Simulation summary

1. K₂Na₂Eu₄Nb₂O₁₃ (space group C2/c, No. 15): DFT-r2SCAN valence band effective density of states N_v at room temperature 7.9e+20 per cm³, splitting between the top valence band and the next same-spin band 0.00 eV, E_VBM − E_VBM(opposite spin) 0.87 eV
2. VOF₂ (space group P1, No. 1): r²SCAN+U valence band effective density of states N_v at room temperature 9e+20 per cm³, splitting between the top valence band and the next same-spin band 0.02 eV, E_VBM − E_VBM(opposite spin) 0.09 eV
3. MnTa₃(PO₄)₆ (space group P1, No. 1): r²SCAN+U valence band effective density of states N_v at room temperature 5e+20 per cm³, splitting between the top valence band and the next same-spin band 1.03 eV, E_VBM − E_VBM(opposite spin) 1.08 eV
4. Rb₂NpPu₂Se₆ (space group C2/m, No. 12): r²SCAN+rVV10 valence band effective density of states N_v at room temperature 1.1e+21 per cm³, splitting between the top valence band and the next same-spin band 0.00 eV, E_VBM − E_VBM(opposite spin) 1.14 eV
5. Ni₂PdF₆ (space group P-31m, No. 162): r²SCAN+U valence band effective density of states N_v at room temperature 3e+20 per cm³, splitting between the top valence band and the next same-spin band 0.02 eV, E_VBM − E_VBM(opposite spin) 0.15 eV
6. C₆H₁₈Mn₂O₁₆ (space group P-1, No. 2): r²SCAN+U+rVV10 valence band effective density of states N_v at room temperature 5.1e+20 per cm³, splitting between the top valence band and the next same-spin band 0.01 eV, E_VBM − E_VBM(opposite spin) 1.48 eV
7. KIn₂UCl₈ (space group P2/m, No. 10): r²SCAN+rVV10 valence band effective density of states N_v at room temperature 6e+20 per cm³, splitting between the top valence band and the next same-spin band 0.21 eV, E_VBM − E_VBM(opposite spin) 0.00 eV
8. KV₅Se₈ (space group Cm, No. 8): DFT-r2SCAN valence band effective density of states N_v at room temperature 3.9e+20 per cm³, splitting between the top valence band and the next same-spin band 0.06 eV, E_VBM − E_VBM(opposite spin) 0.42 eV
9. RbCoFe2Br8 (space group P1): r²SCAN+U+rVV10 valence band effective density of states N_v at room temperature 5.6e+20 per cm³, splitting between the top valence band and the next same-spin band 0.68 eV, E_VBM − E_VBM(opposite spin) 0.40 eV
10. V₂(SO₄)₃ (space group C2/c, No. 15): r²SCAN+U valence band effective density of states N_v at room temperature 2.1e+20 per cm³, splitting between the top valence band and the next same-spin band 0.00 eV, E_VBM − E_VBM(opposite spin) 1.18 eV
11. RbCoRuF₆ (space group P-1, No. 2): r²SCAN+U valence band effective density of states N_v at room temperature 3.4e+20 per cm³, splitting between the top valence band and the next same-spin band 0.24 eV, E_VBM − E_VBM(opposite spin) 0.39 eV
12. Rb₄VTe₄ (space group P4₂/nmc, No. 137): r²SCAN+rVV10 valence band effective density of states N_v at room temperature 6.3e+20 per cm³, splitting between the top valence band and the next same-spin band 0.00 eV, E_VBM − E_VBM(opposite spin) 0.64 eV
13. GaCrV₂O₆ (space group R3, No. 146): r²SCAN+U valence band effective density of states N_v at room temperature 6.2e+20 per cm³, splitting between the top valence band and the next same-spin band 0.00 eV, E_VBM − E_VBM(opposite spin) 1.20 eV
14. Ba₃SrPu₂O₉ (space group C2/m, No. 12): DFT-r2SCAN valence band effective density of states N_v at room temperature 1.8e+20 per cm³, splitting between the top valence band and the next same-spin band 0.03 eV, E_VBM − E_VBM(opposite spin) 1.09 eV
15. PuVO₅ (space group C2/c, No. 15): DFT-r2SCAN valence band effective density of states N_v at room temperature 9.4e+19 per cm³, splitting between the top valence band and the next same-spin band 0.05 eV, E_VBM − E_VBM(opposite spin) 0.92 eV
16. calcium ferrite (CaFe₂O₄): r²SCAN+U valence band effective density of states N_v at room temperature 1.3e+20 per cm³, splitting between the top valence band and the next same-spin band 0.00 eV, E_VBM − E_VBM(opposite spin) 0.15 eV